Computed values

With r2SCAN + spin-orbit coupling, we obtain for hole transport in tetragonal Zn₂SiSe₄ (I4̄2m, tetragonal) a (PF/τ)_max (300 K) of 35 ×10¹⁰ W/(m K² s), a (PF/τ)_max (600 K) of 57 ×10¹⁰ W/(m K² s) and a (PF/τ)_max (900 K) of 61 ×10¹⁰ W/(m K² s).

With HSE06 + spin-orbit coupling, we obtain for hole transport in monoclinic Ba₃MoO₆ (C2/m, monoclinic) a (PF/τ)_max (300 K) of 5.8 ×10¹⁰ W/(m K² s), a (PF/τ)_max (600 K) of 18 ×10¹⁰ W/(m K² s) and a (PF/τ)_max (900 K) of 26 ×10¹⁰ W/(m K² s).